First-principles data

| Formula | Space group | System | Theory | Result |
|---|---|---|---|---|
| BeHgSe2 | I-42d | native selenium interstitial (Se_i) | r²SCAN with HSE06 band edges | zero phonon line (electron capture at charge +1) 1.20 eV; relaxation energy (electron capture at charge +1) 0.48 eV; mean phonon energy (electron capture at charge +1) 24 meV; classical barrier to nonradiative capture (electron capture at charge +1) 0.27 eV; emission peak if radiative (electron capture at charge +1) 0.72 eV; emission width at 300 K (electron capture at charge +1) 0.38 eV |
| Mg4TeSe2S | P-4m2 | holes | HSE06+SOC | Seebeck coefficient at 600 K (doping 1e+18 per cm³) 712 μV/K; Seebeck coefficient at 600 K (doping 1e+19 per cm³) 513 μV/K; Seebeck coefficient at 600 K (doping 1e+20 per cm³) 315 μV/K; Seebeck coefficient at 600 K (doping 1e+21 per cm³) 115 μV/K |
| ordered Ba0.75Sr0.25Y2CuO5 | Pm | - | hybrid DFT (HSE06) | calculated least direct gap 3.75 eV |
| RuBa3O6 | C2/m | - | DFT (r2SCAN) | highest mode slope 6.9 cm-1/GPa; highest mode Gruneisen parameter 0.91; least Gruneisen parameter of modes from 50 cm-1 0.23; bulk modulus 94 GPa |